We ran r2SCAN meta-GGA on PdK2Te2 in Cmc2_1 (remark: doubtful: two programs disagree under PBEsol) and found that its directionally averaged hole effective mass (harmonic mean) is 1.503 mₑ.